Simulation summary

We ran AMSET without the carriers' screening of phonons (r2SCAN's bands fitted to HSE06's, with spin-orbit coupling) on SbSe2 in C2/m, No. 12 and found that its AMSET hole drift mobility at T = 600 K is 32 cm²/Vs, its p-type PF_max (AMSET, 600 K) is 11.9 μW/(cm K²), its p-type Seebeck coefficient S (10¹⁹ cm⁻³, 600 K, AMSET) is 348 μV/K, its dimensionless figure of merit at 600 K, optimized over hole concentration, for an assumed phonon thermal conductivity is 0.52, its hole mobility μ_h at 600 K along the second-highest-mobility axis (AMSET) is 36 cm²/Vs and its hole POP scattering rate at 600 K (undoped crystal) is 153.9 per ps. When CdZn2Te3 in Cc (temperature: 600, bands: hse06, carriers: holes, doping: 19) is calculated with AMSET without the carriers' screening of phonons (r2SCAN's bands fitted to HSE06's, with spin-orbit coupling), the AMSET hole drift mobility at T = 600 K is 30 cm²/Vs, the hole mobility μ_h at 600 K along the second-highest-mobility axis (AMSET) is 29 cm²/Vs, the fraction of hole scattering due to polar phonons in the pure crystal at 600 K is 96 %, the hole POP scattering rate at 600 K (undoped crystal) is 106.6 per ps, the AMSET carrier mobility at a p-type doping level of 10¹⁹ cm⁻³ and T = 600 K is 25 cm²/Vs and the hole conductivity σ_p from AMSET (10¹⁹ holes/cm³, 600 K) is 40 S/cm. When ordered W0.5Mo0.5Te2 in Pmma, No. 51 (temperature: 600, bands: hse06, carriers: holes, doping: 19) is calculated with AMSET without the carriers' screening of phonons (r2SCAN's bands fitted to HSE06's, with spin-orbit coupling), the AMSET hole drift mobility at T = 600 K is 146 cm²/Vs, the hole mobility μ_h at 600 K along the second-highest-mobility axis (AMSET) is 215 cm²/Vs, the fraction of hole scattering due to polar phonons in the pure crystal at 600 K is 91 %, the hole POP scattering rate at 600 K (undoped crystal) is 14.4 per ps, the AMSET carrier mobility at a p-type doping level of 10¹⁹ cm⁻³ and T = 600 K is 73 cm²/Vs and the hole conductivity σ_p from AMSET (10¹⁹ holes/cm³, 600 K) is 117 S/cm. We ran AMSET without the carriers' screening of phonons (r2SCAN's bands fitted to HSE06's, with spin-orbit coupling) on Ga4GeSb2Se in I-42m, No. 121 and found that its AMSET hole drift mobility at T = 600 K is 131 cm²/Vs, its p-type PF_max (AMSET, 600 K) is 34.4 μW/(cm K²), its p-type Seebeck coefficient S (10¹⁹ cm⁻³, 600 K, AMSET) is 338 μV/K, its dimensionless figure of merit at 600 K, optimized over hole concentration, for an assumed phonon thermal conductivity is 1.04, its hole mobility μ_h at 600 K along the second-highest-mobility axis (AMSET) is 129 cm²/Vs and its hole POP scattering rate at 600 K (undoped crystal) is 27.1 per ps.